{"formula": "Cs₂MnCl₄ (cesium manganese chloride)", "sg": "I4/mmm, No. 139", "xc": "HSE", "remark": "not the ground state", "volume of the unit cell [Å³]": 457.8, "number of atoms in the cell": 14}
{"formula": "HfS (hafnium sulfide)", "sg": "P6₃/mmc, No. 194", "xc": "GGA-PBEsol", "volume of the unit cell (4 atoms) [Å³]": 65.92}
{"formula": "ErIrGe", "sg": "Pnma", "xc": "r²SCAN", "volume of the unit cell [Å³]": 218.3, "number of formula units Z": 4}
{"formula": "ScMnGe (scandium manganese germanide)", "sg": "P6̄2m, No. 189", "xc": "r²SCAN", "volume of the unit cell (Z = 3) [Å³]": 155.5}
{"formula": "GeZnO₂", "sg": "P3m1, No. 156", "xc": "GGA-PBEsol", "remark": "doubtful", "volume of the unit cell [Å³]": 171.2, "number of formula units Z": 3}
{"formula": "RaGaH₃ (radium gallium hydride)", "sg": "R3m, No. 160", "xc": "r²SCAN", "volume of the unit cell (hexagonal axes) [Å³]": 248.6, "number of atoms in the cell": 15, "volume per atom [Å³]": 16.57}
{"formula": "CaAl₂ intermetallic", "sg": "R3̄m, No. 166", "xc": "WC", "volume of the unit cell (hexagonal axes, 9 atoms) [Å³]": 211.6}
{"formula": "Fe3GaN", "sg": "Pm-3m", "xc": "r²SCAN", "volume of the unit cell [Å³]": 50.44, "number of formula units Z": 1}
{"formula": "rutile GeO₂", "xc": "r2SCAN+D3", "volume of the unit cell (Z = 2) [Å³]": 55.44, "volume per atom [Å³]": 9.240}
{"formula": "Ca₈Ga₃ intermetallic", "sg": "P1̄, No. 2", "xc": "r²SCAN", "volume of the unit cell [Å³]": 670.6, "number of formula units Z": 2}
{"formula": "Ni3Zn3GaBi", "sg": "Amm2", "xc": "GGA-PBEsol", "volume of the unit cell [Å³]": 231.6, "number of formula units Z": 2, "volume per atom [Å³]": 14.48}
{"formula": "LaCo₂AsN", "sg": "Cmcm, No. 63", "xc": "r²SCAN", "volume of the unit cell (Z = 4) [Å³]": 292.4}
{"formula": "kyanite (Al₂SiO₅)", "xc": "r2SCAN+rVV10", "volume of the unit cell [Å³]": 291.5, "number of formula units Z": 4}
{"formula": "In₂Sn intermetallic", "sg": "Fm3̄m, No. 225", "xc": "PET-OMAD-S (machine-learned potential)", "volume of the unit cell (Z = 4) [Å³]": 359.0, "volume per atom [Å³]": 29.92}
{"formula": "C₄H₁₂Cl₂CoN₂₀", "sg": "P4nc, No. 104", "xc": "GGA-PBEsol", "volume of the unit cell [Å³]": 760.5, "number of atoms in the cell": 78}
{"formula": "ScBi₃S₆ (scandium bismuth sulfide)", "sg": "R3̄, No. 148", "xc": "r²SCAN", "volume of the unit cell (hexagonal axes, 60 atoms) [Å³]": 1589}
{"formula": "NOF₃", "sg": "R3m, No. 160", "xc": "HSE06+D3", "volume of the unit cell (hexagonal axes, 15 atoms) [Å³]": 253.2, "volume per atom [Å³]": 16.88}
{"formula": "NaLiBa₂Br₆ (sodium lithium barium bromide)", "sg": "P2₁/c, No. 14", "xc": "r2SCAN+rVV10", "volume of the unit cell [Å³]": 599.6, "number of formula units Z": 2, "volume per atom [Å³]": 29.98}
{"formula": "CdSn₃Te₄ (cadmium tin telluride)", "sg": "P4̄3m, No. 215", "xc": "GGA-PBEsol", "volume of the unit cell (8 atoms) [Å³]": 335.8}
{"formula": "WTa₃ intermetallic", "sg": "Cmmm, No. 65", "xc": "EAM (force field)", "volume of the unit cell (Z = 2) [Å³]": 138.9}
{"formula": "HgInF5", "sg": "Pmmm", "xc": "HSE", "volume of the unit cell [Å³]": 120.5, "number of atoms in the cell": 7}
{"formula": "LaPd₅P (lanthanum palladium phosphide)", "sg": "P4/mmm, No. 123", "xc": "r²SCAN", "volume of the unit cell [Å³]": 120.0, "number of formula units Z": 1, "volume per atom [Å³]": 17.15}
{"formula": "beta′-AgZn", "xc": "SevenNet-l3i5 (machine-learned potential)", "volume of the unit cell (Z = 1) [Å³]": 32.54, "volume per atom [Å³]": 16.27}
{"formula": "RbBC7", "sg": "Amm2", "xc": "GGA-PBEsol", "volume of the unit cell [Å³]": 247.8, "number of formula units Z": 2}
{"formula": "ordered Sn₀.₅Si₀.₅O₂", "sg": "C2, No. 5", "xc": "PET-OMat-S (machine-learned potential)", "volume of the unit cell (24 atoms) [Å³]": 450.4}
{"formula": "Tl2NiSnTe4", "sg": "I-42m", "xc": "GGA-PBEsol", "volume of the unit cell [Å³]": 450.2, "number of atoms in the cell": 16}
{"formula": "AlGa₃Te₂Se₂", "sg": "P3m1, No. 156", "xc": "LDA", "volume of the unit cell [Å³]": 209.8, "number of formula units Z": 1}
{"formula": "full-Heusler CrRu₂Al", "xc": "GGA-PBEsol", "remark": "not the ground state", "volume of the unit cell (16 atoms) [Å³]": 205.7}
{"formula": "SbBr₃", "sg": "Pnma, No. 62", "xc": "r2SCAN+D3", "volume of the unit cell (16 atoms) [Å³]": 544.0}
{"formula": "Mn₂FeGe (manganese iron germanide)", "sg": "P4/mmm, No. 123", "xc": "r²SCAN", "volume of the unit cell (4 atoms) [Å³]": 52.56, "volume per atom [Å³]": 13.14}
{"formula": "MoPt₅ intermetallic", "sg": "Cm, No. 8", "xc": "GGA-PBEsol", "volume of the unit cell (12 atoms) [Å³]": 181.9}
{"formula": "Cs2IrCl4IBr", "sg": "I4mm", "xc": "r²SCAN", "volume of the unit cell [Å³]": 584.6, "number of formula units Z": 2, "volume per atom [Å³]": 32.48}